Calculated properties

Crystal	Space group	System	expt.	Method	Result
Sc12Co5In	Immm, no. 71	-	-	r²SCAN	plasma energy ħω_p 1.30 eV; Fermi velocity v_F (rms) 1.71 ×10⁵ m/s; λ × ρ_0 56.7 ×10⁻¹⁶ Ω m²; minimum plasma frequency 1.16 eV; maximum Drude plasma frequency 1.55 eV; ρλ product along the best axis 44.5 ×10⁻¹⁶ Ω m²
TiGeVO6	P-421m	-	-	r²SCAN+U	cell volume per atom 9.9 Å³ per atom
ordered Sn0.5Si0.5O2	Cmmm, no. 65	under biaxial strain of -4.5% in the (001) plane, other dimensions fixed	-	G0W0+BSE	n_BSE(589 nm) 1.830
Sc2FeGe2	C2/m, no. 12	-	-	r²SCAN	shear modulus μ 65 GPa; elastic modulus 161 GPa
Ba2AgAuZn	P21/m, no. 11	-	-	r²SCAN	electric field gradient V_zz at Ag 7.13 ×10²¹ V/m²; electric field gradient V_zz at Zn 2.01 ×10²¹ V/m²; zinc electric field gradient (EFG) asymmetry parameter 0.00; Zn NQCC (absolute value) 5.94 MHz; highest Zn NQR frequency 1.78 MHz
Mn3ZnCN	P-3m1, no. 164	-	-	r²SCAN	cell volume per atom 10.7 Å³ per atom
Ti3Pt4In	Pmma, no. 51	-	-	r²SCAN	cell volume per atom 16.0 Å³ per atom
57R-SiC	R3m	-	SiC (cubic, F-43m): zone-centre LO phonon 972.2 cm⁻¹ (298 K, Raman scattering)	r²SCAN	wavenumber of the most intense infrared band 800 cm⁻¹; maximum IR mode intensity 1641 km/mol; total infrared absorption intensity 2584 km/mol; highest polar LO phonon frequency 978 cm⁻¹
cubic perovskite LaAlO3	-	mobile holes (h⁺)	-	r²SCAN with spin–orbit coupling	600 K Seebeck coefficient when doped to 1e+18 carriers per cubic centimeter 828 μV K⁻¹; 600 K Seebeck coefficient when doped to 1e+19 carriers per cubic centimeter 630 μV K⁻¹; 600 K Seebeck coefficient when doped to 1e+20 carriers per cubic centimeter 432 μV K⁻¹; 600 K Seebeck coefficient when doped to 1e+21 carriers per cubic centimeter 240 μV K⁻¹
NaSc2Ti6Mo2N11	R-3m, no. 166	-	-	r²SCAN	shear modulus μ 161 GPa; elastic modulus 397 GPa
CaLaPd6	P-6m2, no. 187	-	-	r²SCAN	average Ca Bader charge 1.35 e; average La Bader charge 1.48 e; average Pd Bader charge -0.47 e
NiRhPt2	P4/mmm	-	-	r²SCAN	ρλ along the worst axis 6.49 ×10⁻¹⁶ Ω m²; transport spin polarization 5 %